DFT results

Formula; Symmetry; System; Method; Remark; Result
ZnCl2; I-42d; -; DFT (r2SCAN); -; magnetization M 0.00 μ_B/atom
Y2CuS2O14Te2; P-1; -; Boltzmann equation in r2SCAN+U; without scattering by spins; "κL,max/κL,min (r2SCAN+U, 300 K) 1.8; r2SCAN+U phonon thermal conductivity at 300 K in the direction of poorest heat conduction 1.62 W/m·K; average lattice thermal conductivity at 300 K from the Boltzmann transport equation with r2SCAN+U 2.31 W/m·K"
double perovskite WFeLaNaO6; -; -; r2SCAN+U; -; magnetization M 0.00 μ_B/atom
TiPt2Se4Te2; P-3m1; +2% uniaxial strain along [11-20]; rVV10; -; lowest ω_opt(Γ) (< 0 if imaginary) 25.02 cm⁻¹
Ga4Sr3O9; P-1; antisite strontium on the gallium sublattice (Sr_Ga), site 2i at 0.25 0.75 0.44; hybrid DFT (HSE06); -; "(2+/3+) charge transition level above the VBM 0.17 eV; (2+/3+) charge transition level below the CBM 4.52 eV; (+/2+) charge transition level above the VBM 1.05 eV; (+/2+) charge transition level below the CBM 3.64 eV; (0/+) charge transition level above the VBM 1.45 eV; (0/+) charge transition level below the CBM 3.24 eV"
Ni4La2Ge3Sb; P-4m2; -; DFT (r2SCAN); -; "plasma frequency ωp 3.97 eV; root-mean-square Fermi velocity 4.30 ×10⁵ m/s; ρ0λ product 14.0 ×10⁻¹⁶ Ω m²; plasma frequency along the direction where it is lowest 2.84 eV; maximum plasma energy ħω_p 4.44 eV; resistivity × MFP along the best axis 11.4 ×10⁻¹⁶ Ω m²"
NiSrSi2O6; C2/c; at 300 K; r2SCAN+U; -; "cubic anharmonic force as a percentage of the harmonic force at classical thermal displacements 14; % of heat-carrying phonon scattering from 4ph processes 6; percentage of lattice thermal conductivity from wave-like tunnelling 7"
DyNi2Ga3; P6/mmm; dilute Cu solute; DFT (r2SCAN); "it replaces Ga; with a chemical potential of -0.51 eV for the replaced atom"; solution energy relative to the elemental solute -0.18 eV
sulfur trioxide; P21/c; niobium dopant on a sulfur site (Nb_S), 1 in 8; rVV10; -; energy of substitution -3.49 eV
SrCeAsP; R3m; -; r2SCAN+rVV10; -; "mn* parallel to the (001) plane 35 m_e; electron effective mass along [001] 27 m_e"
InPd6Sb2; P-62m; -; DFT (r2SCAN); -; "Pd 4d electron count per atom (filled states) 9.4; barycentre of the filled part of the Pd 4d band referenced to the Fermi energy -3.05 eV; In 5s electron count per atom (filled states) 1.2; barycentre of the filled part of the In 5s band referenced to the Fermi energy -6.22 eV; In 5p electron count per atom (filled states) 2.1; barycentre of the filled part of the In 5p band referenced to the Fermi energy -3.57 eV"
Cr7Se8; C2/m; -; DFT (r2SCAN); -; "wavelength of the dip in reflectivity 520 nm; dip reflectance 19 %"